{"formula": "Re2GaC", "sg": "P6_3/mmc, No. 194", "case": "pressurized to 10 GPa", "xc": "CHGNet 0.3.0 (machine-learned potential)", "volume [Å³/atom]": 12.3}
{"formula": "Cd2NiPaO6", "sg": "C2/m, No. 12", "xc": "r²SCAN+U", "energy above hull [meV/atom]": 114, "density [g/cm³]": 8.06, "formation energy with spin-orbit coupling [eV/atom]": -2.090}
{"formula": "BaSr8", "sg": "C2/m", "xc": "r2SCAN", "elastic constant (C44) [GPa]": 11.2, "elastic constant (C55) [GPa]": 8.1, "elastic constant (C66) [GPa]": 11.4, "elastic constant (C15) [GPa]": -5.8, "elastic constant (C25) [GPa]": -0.3, "elastic constant (C35) [GPa]": 4.6}
{"formula": "Yb3Co2H12", "sg": "P-3m1", "xc": "r2SCAN", "plasma frequency [eV]": 0.90, "rms Fermi velocity [×10⁵ m/s]": 0.76, "resistivity times mean free path [×10⁻¹⁶ Ω m²]": 75.8, "lowest plasma frequency [eV]": 0.82, "highest plasma frequency [eV]": 0.93, "resistivity times mean free path along best axis [×10⁻¹⁶ Ω m²]": 67.2}
{"formula": "La2ScInO", "sg": "P4/mmm", "xc": "PBEsol", "lowest optical phonon at the zone centre (negative if imaginary) [cm⁻¹]": 62.34}
{"formula": "Sr3Bi2O", "sg": "Pbam", "xc": "HSE06", "theoretical least direct gap [eV]": 0.33, "theoretical band gap with spin-orbit coupling [eV]": 0.08, "theoretical least direct gap with spin-orbit coupling [eV]": 0.29}
{"formula": "FrY2CuS4", "sg": "Cmcm, No. 63", "xc": "r2SCAN", "nearest neighbours (Cu–S) [Å]": 2.33, "nearest neighbours (Y–S) [Å]": 2.70, "nearest neighbours (Fr–S) [Å]": 3.38}
{"formula": "Mn4CrTe8", "sg": "C2/m, No. 12", "xc": "r²SCAN+rVV10", "elastic constant (C11) [GPa]": 56.7, "elastic constant (C12) [GPa]": 32.4, "elastic constant (C13) [GPa]": 31.9, "elastic constant (C22) [GPa]": 83.4, "elastic constant (C23) [GPa]": 29.3, "elastic constant (C33) [GPa]": 79.1}
{"formula": "tetragonal TiAl3(001) on a rhombohedral LaAlO3(01-12) substrate, fit 3", "xc": "r²SCAN+rVV10", "shortest distance across [Å]": 1.86}
{"formula": "Fr5NbO4F2", "sg": "Amm2, No. 38", "xc": "HSE06", "theoretical band gap [eV]": 4.53}
{"formula": "AgCuAl2S4", "sg": "I-42m", "case": "Mg on Al's site, in the growth that favours it most", "xc": "r²SCAN with HSE06 band edges", "formation energy with Fermi level in mid gap [eV]": -0.27}
{"formula": "Ag2RuO4", "sg": "C2/m", "xc": "r2SCAN", "reflectance (450 nm) [%]": 27, "reflectance (550 nm) [%]": 40, "reflectance (633 nm) [%]": 39, "reflectance (650 nm) [%]": 39}